Simulation summary

vdW-DF-cx run on Au2Mn in I4/mmm, no. 139 finished: net moment = 4.01 μB/formula unit
r2SCANh run on Mg8Hg7CdSi16As32 in I-4 finished: net moment = 0.00 μB/formula unit
r2SCAN+rVV10 run on CsSi (cesium monosilicide) in I-42m, no. 121 finished: net moment = 0.00 μB/formula unit
r2SCAN+rVV10 run on NaC2H3N4·2H2O in Pnma, no. 62 finished: net moment = 0.00 μB/formula unit
r2SCAN+U run on FeMn2MoO6 in R3, no. 146 finished: net moment = 6.0 μB/formula unit
r2SCAN meta-GGA run on CoMo2NiPt3 in P2_1/m, no. 11 finished: net moment = 0.00 μB/formula unit
r2SCAN+rVV10 run on Ba3O9Si2Ti in C2/c, no. 15 finished: net moment = 0.00 μB/formula unit
r2SCAN meta-GGA run on C3Mg5Nb2O6Ti2 in P-3m1, no. 164 finished: net moment = 0.00 μB/formula unit
HSE06 hybrid DFT run on FeH4MnO4 in P2/m, no. 10 (remark: not the ground state) finished: net moment = 9.0 μB/formula unit
GGA-PBE run on NdPbSn2 in P4/mmm, no. 123 (remark: another spin order may be lower) finished: net moment = 3.55 μB/formula unit
r2SCAN meta-GGA run on Li5ZrN3 in R3m finished: net moment = 0.00 μB/formula unit
r2SCAN meta-GGA run on CoFeNiZn in F-43m, no. 216 finished: net moment = 5.02 μB/formula unit